r²SCAN+rVV10 gives InLaGeSe4 in P21 a conduction-band effective mass along b of 0.42 m₀, an electron effective mass me* at 2° to [10−1] of 0.50 m₀ and an electron effective mass me* at 16° to [101] of 1.1 m₀.
r²SCAN+rVV10 predicts that Zn3AsICl2 in Pm has a conduction-band effective mass along b of 0.22 m₀, a me* (2° from a*) of 0.23 m₀ and a conduction-band effective mass at 2° from the c axis of 0.30 m₀.
r²SCAN+rVV10 gives Al2TeSCl2 in Cm a conduction-band effective mass along b of 0.19 m₀, a conduction-band effective mass at 13° from the c axis of 1.6 m₀ and a me* (13° from a*) of 4.5 m₀.
r²SCAN+rVV10 gives C10H12N2O8S2 in P-1 a me*[001] of 2.3 m₀ and an electron effective mass at 13° from the normal to the ac plane of 28 m₀.
r²SCAN+rVV10 gives NpCuCsSe3 in Cmcm an electron effective mass along the a axis of 2.1 m₀, a me*[001] of 4.2 m₀ and a conduction-band effective mass along b of 47 m₀.
r²SCAN predicts that CoBa4I2O12 in R-3m has an electron eff. mass (ab plane) of 0.41 m₀ and a me*[001] of 1.1 m₀.
r²SCAN+rVV10 gives In2Mg2CsCl7 in R32 an electron eff. mass (ab plane) of 0.71 m₀.
r²SCAN+U gives Mo6Fe4Zn3O24 in P-1 an electron effective mass me* at 18° to [011] of 5.4 m₀, a me* (17° from a*) of 7.0 m₀ and an electron effective mass me* at 17° to [1−11] of 7.2 m₀.
r²SCAN+U gives Cs2NiSF6 in I4/mmm an electron eff. mass (ab plane) of 2.6 m₀ and a me*[001] of 42 m₀.
r²SCAN predicts that ReLi3O4 in P2/c has an effective electron mass at 6° to the ab-plane normal of 1.4 m₀, a conduction-band effective mass along b of 3.0 m₀ and an electron effective mass at 6° from the a axis of 3.4 m₀.
r²SCAN gives YMgO4B in Pnma a conduction-band effective mass along b of 0.39 m₀, a me*[001] of 0.62 m₀ and an electron effective mass along the a axis of 1.1 m₀.
r²SCAN+rVV10 predicts that SnHgLi2Se4 in I-42m has an electron eff. mass (ab plane) of 0.16 m₀ and a me*[001] of 0.21 m₀.